First-principles data

| Compound | Symmetry | Theory | Remark | Magnetic moment [μB/formula unit] |
|---|---|---|---|---|
| YFe2Ge2 | I4/mmm | optB88-vdW | - | 1.06 |
| CsAl₂F₇ | R3̄m | DFT (PBE) | - | 0.00 |
| LiReO₃ | Pccn | r2SCAN meta-GGA | - | 0.00 |
| W2FeB2 | P4/mbm | r2SCAN meta-GGA | - | 0.00 |
| CuV2O6 | P-1 | PBEsol+U+SOC | - | 1.00 |
| Sr₂Au₃Zn₅ | Ibam | r2SCAN meta-GGA | - | 0.00 |
| MgTiSiO₅ | C2/c | r²SCAN+U | - | 0.00 |
| BaMn2P2O8 | P-3 | r2SCAN meta-GGA | - | 0.00 |
| NaScSn | P4/nmm | r2SCAN meta-GGA | - | 0.00 |
| Mn₄FeRu₃Ni₄Sn₄ | P4̄3m | AM05 | another spin order may be lower | 18.35 |
| Pt₂BiSb₃ | R3̄ | r2SCAN meta-GGA | - | 0.00 |
| NaZnGeF₇ | Ima2 | HSE06 hybrid DFT | - | 0.00 |